Formula	Space group	Case	Method	Result
LaO(O$_2$)	Cmcm	-	HSE06	bandgap calculated with spin–orbit coupling (SOC) 1.39 eV
Ta$_2$MnNi$_9$	P4/mmm	-	r2SCAN	bandgap calculated with spin–orbit coupling (SOC) 0.00 eV
Y2RhAu3Al4	P-4m2	-	r2SCAN	bandgap calculated with spin–orbit coupling (SOC) 0.00 eV
GaAs$_{0.927}$N$_{0.073}$	F$\bar{4}$3m	random-alloy phase	HSE06	bandgap calculated with spin–orbit coupling (SOC) 0.76 eV; calculated band gap bowing parameter 9.29 eV; bowing parameter with spin-orbit coupling 9.23 eV
CdSTe (37.5% Te)	P6$_3$mc	random-alloy phase	HSE06	bandgap calculated with spin–orbit coupling (SOC) 1.46 eV; calculated band gap bowing parameter 1.60 eV; bowing parameter with spin-orbit coupling 1.82 eV
AcAu$_3$Si	I4mm	-	r2SCAN	bandgap calculated with spin–orbit coupling (SOC) 0.00 eV
WAl$_{14}$	P4$_2$/mnm	-	r2SCAN	bandgap calculated with spin–orbit coupling (SOC) 0.00 eV